Calculations on Am1 Ba1 Cl6 (R-3) with r2SCAN+rVV10 yield a net magnetic moment μ of 0.62 μ_B/atom.
With r2SCAN, we obtain for Ba3 Sn7 Zn2 (Cmmm) a N(EF) of 0.36 per eV per atom.
Calculations on Sr5Bi2Te2S6 (P-3m1) with r2SCAN + SOC (remark: The undoped crystal's own electrons and holes change the coefficient by 10 μV/K or more up to 10¹⁸ per cm³ at 600 K and up to 10¹⁹ at 900 K, and the second set's often at heavier doping and lower temperature too. Those values, of which some even have their sign reversed, hang on the gap, and on giving electrons and holes the same relaxation time. r2SCAN usually makes a gap too narrow. HSE06 gives these bands a gap of 0.61 eV) yield an intrinsic Seebeck coefficient along the a axis at 300 K of -462 μV K⁻¹, an intrinsic Seebeck coefficient along the a axis at 600 K of -276 μV K⁻¹ and an intrinsic Seebeck coefficient along the a axis at 900 K of -206 μV K⁻¹.
With r2SCAN, we obtain for Al2 Hf1 Pd3 (P-3m1) an unscreened plasma energy of the conduction electrons of 4.26 eV, a minimum principal-axis bare plasma energy ħω_p,min of 3.80 eV, a lowest plasmon excitation energy of 15.60 eV, a plasmonic quality factor −ε1/ε2 at 633 nm of 0.20, an opaque-surface solar absorptance α_sol of 42 % and a VLT (10 nm film) of 38 %.
Calculations on Ac1 Li1 Si1 (P6_3/mmc) with r2SCAN yield an EFG tensor eigenvalue Vzz for Si of 0.88 ×10²¹ V/m² and a Si-site field-gradient asymmetry parameter of 0.00.
Calculations on Ba1 Ge1 S4 Sr1 (P2_1/m) with HSE06 yield a min. S–1NN distance of 2.193 Å and a distance from S to its farthest first-shell neighbor of 2.214 Å.
Calculations on Ga1 H1 Nb1 Ti2 (P4/mmm) (spin-orbit: if heavy) with r2SCAN with the coupling to phonons yield a r2SCAN electronic specific heat coefficient γ, including any spin-orbit correction of 23.54 mJ/(mol K²).
With r2SCAN+rVV10, we obtain for amorphous Ta42Hf30Sr15Zr13 oxide (remark: a learned potential made the glass) a Cahill–Pohl κ_min at 300 K of 0.81 W/(m K), a high-temperature amorphous limit of thermal conductivity (Cahill–Pohl) of 0.88 W/(m K), a longitudinal acoustic velocity of 4.32 km/s and a transverse sound velocity of 2.34 km/s.
Calculations on Ba3 Mn3 N5 (P-1) with r2SCAN yield a net magnetic moment μ of 0.00 μ_B/atom.
Calculations on Fe1 Ga3 Ir4 (P4/mmm) with r2SCAN yield a volume per atom of 13.8 A^3/atom.
Calculations on Fr2 Pa2 S5 (Cmce) with r2SCAN+rVV10 yield an average volume of francium atoms by Bader partitioning of 39.2 Å³, an average volume of protactinium atoms by Bader partitioning of 19.2 Å³ and an average volume of sulfur atoms by Bader partitioning of 27.1 Å³.
With r2SCAN, we obtain for Fe6 Ga6 Gd1 (Immm) a 44 component of the elastic stiffness tensor in Voigt notation of 49.8 GPa, a 55 component of the elastic stiffness tensor in Voigt notation of 72.6 GPa and a 66 component of the elastic stiffness tensor in Voigt notation of 55.7 GPa.